Mg2MnO4 (space group Cmmm) was studied in r²SCAN+U and HSE06, where its ε(0) equals 10.

Within DFT-r2SCAN, LaAgGa2Al (space group I-4m2) is found to have a single-crystal elastic constant C11 of 144 GPa, a single-crystal elastic constant C12 of 42.3 GPa, a single-crystal elastic constant C13 of 57.9 GPa, a single-crystal elastic constant C33 of 148 GPa, a single-crystal elastic constant C44 of 63.2 GPa and a single-crystal elastic constant C66 of 48.0 GPa.

Within r²SCAN+rVV10, Ba2SnAsP (space group P21/m) is found to have a formation energy of -1.0 eV/atom.

C12H32CuLi2O18 (space group P1) was studied in r²SCAN+rVV10, where its effective mass of holes at 23° to the ac-plane normal equals 10 m₀ and its hole effective mass m_h* at 5° from [100] equals 44 m₀.